Calculations on BFMgO2 (Pbca, No. 61) with G0W0 with the Bethe-Salpeter equation (from r²SCAN) (remark: estimated for the indirect exciton, with the direct one at 10.09 eV) yield a theoretical optical bandgap at the G0W0/BSE level of 9.83 eV.
Calculations on AsNb3Se3 (P6_3/m, No. 176) with r²SCAN yield an imaginary part of the interband dielectric function at 3 eV of 8.0 and an imaginary part of the interband dielectric function at 5 eV of 9.8.
Calculations on In4SbAs3Ge4S4 (R3m) with PBEsol yield an electronic DOS in a window of about ±0.4 eV centered on the Fermi energy of 0.059 states/eV per atom.
Calculations on BaCa4O5 (C2/m, No. 12) with rigid-ion Morse (force field) yield a bulk modulus K of 97 GPa.
Calculations on 2L-Nb2PdSe6 with r²SCAN+rVV10 (remark: this method failed a lab check: work of separation) yield a work of separation of 0.352 J/m2.
Calculations on Au2GaNiO4 (P-3m1, No. 164) with HSE06 yield a theoretical energy gap of 0.00 eV.
Calculations on Am6MnS14Si2 (P3, No. 143) with HSE06 yield a theoretical energy gap of 0.76 eV.
With r²SCAN, we obtain for Cu2Na2S4Sn (C2/m, No. 12) a real permittivity ε′ at 633 nm of 3.2 and a dielectric loss factor ε″ at 633 nm wavelength of 5.3.
Calculations on BaCuF7Mg (P2_1/c, No. 14) (at a temperature of 600 K) with r²SCAN yield a phonon frequency below which 50% of the heat is carried of 45 cm^-1 and a phonon frequency below which 90% of the heat is carried of 161 cm^-1.
With r²SCAN+rVV10 with HSE06 band edges, we obtain for Ga on Cu's site in CuGaTeSe (Cc) (remark: further charges may be stable) a (0/2+) charge transition level above the VBM of 0.85 eV and a (0/2+) charge transition level below the CBM of 0.51 eV.
Calculations on a GdRbSe2(10-14) slab (R-3m, No. 166) (terminated by Se over RbGd, from the bulk band edges) with HSE06 yield a conduction band minimum below the vacuum level of 2.29 eV.
With r²SCAN, we obtain for ClLi4N (R-3m, No. 166) an n-type DOS effective mass of 0.95 m0, a conduction-band effective DOS at 300 K of 2.3e+19 per cm³, an energy separation between the two lowest conduction bands of 2.86 eV, a hole eff. mass of 1.5 m0, a m_dh* of 4.4 m0 and a N_V (300 K) of 2.3e+20 per cm³.
With r²SCAN+rVV10 shifted to the HSE06 gap, we obtain for potassium hexabromostannate (P4/mnc, No. 128) a RI at 589 nm (polarization ⊥ c) of 1.99 and a refractive index for 589 nm light polarised parallel to the c-axis of 1.95.
Calculations on zinc-blende beryllium telluride ([110] axis strained uniaxially by -0.75%) with r²SCAN yield a density of 5.020 g/cm³, a mean nearest-neighbour (NN) spacing of 2.445 Å, a shortest Be nearest-neighbour distance of 2.445 Å, a longest Be bond length in the first coordination shell of 2.452 Å and a mean lateral strain ε_lat of 0.149 %. When unstrained BeTe (zincblende, F-43m) is measured, the density is 5.09 g/cm³ (calculated (X-ray) density).
With r²SCAN, we obtain for CrFeP (P2_1/m, No. 11) a maximum sphere-projected spin moment of 2.71 μ_B.
With r²SCAN, we obtain for AgBiCaF6 (P4_2nm, No. 102) an ordinary refractive index of 1.573 and a refractive index n_c (E ∥ c) of 1.626.
Calculations on boron oxide (C2/m, No. 12) with r²SCAN+rVV10 yield a distance to the convex hull of 119 meV per atom, a cohesive energy (E_coh) of 6.69 eV/atom and a density of 2.48 g/cm³. When B2O3 (amorphous, glass) is measured, the density is 1.83 g/cm³ (water-free reference density). When B2O3 (phase not stated) is measured, the cohesive energy is 748.81 kcal/mol, or 6.4943 eV per atom (single crystal, 0 K).
Calculations on a Cu5S4(112) slab (I-42m, No. 121) with RPBE (remark: relaxed again to a volume 8% larger than its try's) yield a DFT-RPBE CO adsorption energy of -0.63 eV, a DFT-RPBE COOH adsorption energy of -0.61 eV and an E_ads(CO) − E_ads(COOH) (RPBE) of -0.02 eV.
With r²SCAN+rVV10, we obtain for Ce(111) on PtCoO2(11−20) a separation between the metal and substrate slabs of 1.51 Å.
With HSE06, we obtain for interstitial S in Cu6SnWS8 (F-43m) (remark: further charges may be stable) a (-/0) charge transition level above the VBM of 1.46 eV and a (-/0) charge transition level below the CBM of 0.14 eV.
Calculations on tetragonal Ni3P(110) on hexagonal Ba4Ta2O9(0001) with r²SCAN+rVV10 with HSE06 band edges (remark: this method failed a lab check: a barrier's change between two metals on one substrate) yield a barrier height Φ_Bn of 4.76 eV and a barrier height Φ_Bp of 0.84 eV.
Calculations on SrMg5Ir2 (Immm) with r²SCAN yield a real permittivity ε′ at 633 nm of -6.4 and a dielectric loss factor ε″ at 633 nm wavelength of 16.
With r²SCAN+U, we obtain for CrO24P6Ta3 (R3, No. 146) a Bader volume averaged over Cr sites of 7.5 Å³, a Bader volume averaged over Ta sites of 8.9 Å³, a Bader volume averaged over P sites of 2.8 Å³ and a Bader volume averaged over O sites of 16.2 Å³.
With r²SCAN, we obtain for FrTcF6 (R-3m) a magnitude of the Tc spin magnetic moment with spin-orbit coupling of 1.09 μ_B and a net spin magnetic moment including spin–orbit interaction of 1.99 μB per formula unit.